Simulation summary

Crystal, Space group, System, Method, Remark, Result
NbNi2Al8, Immm, "+4.5% biaxial strain in the (100) plane, other dimensions held", optB88-vdW, "doubtful: the average over energy may be far from the value at the Fermi level itself, and can even change the other way", electronic DOS in a window of about ±0.4 eV centered on the Fermi energy 0.334 states/eV per atom
La7Y, "Fm-3m, #225", -, r²SCAN, "metallic, and in good metals electrons carry most of the heat", bulk/shear modulus ratio 1.97; vl 2.64 km s⁻¹; sound velocity vT (shear mode) 1.45 km s⁻¹; average sound velocity 1.62 km s⁻¹; T_Debye 145 K; minimum lattice thermal conductivity κ_min 0.28 W/m-K
NaUVO5, "C2/c, #15", -, r2SCAN+U, -, nearest-neighbour V–O distance 1.77 Å; nearest-neighbour U–O distance 2.11 Å; nearest-neighbour Na–O distance 2.35 Å
La4IrTe3, "Cmmm, #65", -, r2SCAN+rVV10, -, stiffness coefficient c66 22.6 GPa
PtCuAgIn, "F-43m, #216", -, r²SCAN, -, L* 83; color coordinate a* 0.00; CIE b* 18; colour coordinate C* (CIELAB) 18
ScCuSi, "P-62m, #189", -, r2SCAN + SOC, "The undoped crystal's own electrons and holes change the coefficient by 10 μV/K or more up to 10²¹ per cm³ at 300 K, up to 10²¹ at 600 K and up to 10²¹ at 900 K, and the second set's often at heavier doping and lower temperature too. Those values, of which some even have their sign reversed, hang on the overlap, and on giving electrons and holes the same relaxation time. r2SCAN can close a real gap. HSE06 gives these bands no gap", S_undoped(300 K) -8 μV K⁻¹; S_undoped(600 K) -10 μV K⁻¹; S_undoped(900 K) -4 μV K⁻¹
ordered Hf0.25Ti0.75C, "Pm-3m, #221", -, r²SCAN, -, N(EF) with SOC 0.11 per eV per atom; binding energy per atom relative to free atoms (SOC included) 7.26 eV per atom
Ba2FeNbO6, P63/mmc, -, r2SCAN+U shifted to the HSE06 gap, -, direct absorption onset at α = 1 μm⁻¹ 3.39 eV; calculated absorption onset relative to the band gap 0.62 eV; direct absorption onset at α = 10 μm⁻¹ 4.10 eV; α_dir(589 nm) 0.00 per μm; ideal PCE at 0.5 μm absorber thickness (direct transitions only) 2.2 %
GeSi2, I41/amd, -, "the study of doping limits (r2SCAN, against HSE06's band edges)", -, p-type dopability limit above the valence band edge -1.46 eV; n-type Fermi-level pinning position below the conduction band edge -1.03 eV
tetragonal Zr3Te(110)/perovskite PrScO3(100), -, -, r2SCAN+rVV10, -, shortest interatomic distance across the interface 2.06 Å; dipole potential step across the interface 0.867 eV
Cs2PtGe3, "P-62m, #189", -, r2SCAN+rVV10, -, mean atomic volume 32.4 Å³ per atom
Ag9GaS6, P1, -, r²SCAN, -, electron DOS mass mde 0.12 m₀; CB effective density of states at 300 K 1e+18 cm^-3; energy separation between the two lowest conduction bands 2.36 eV; hole effective mass 1.3 m₀; mdh* 2.1 m₀; valence band effective density of states Nv at 300 K 7.7e+19 cm^-3